Computed values

We ran r²SCANh on C6H6N2O4Se (space group Cc) (on the lattice of C6H6N2O4S) and found that its calculated band gap is 3.66 eV.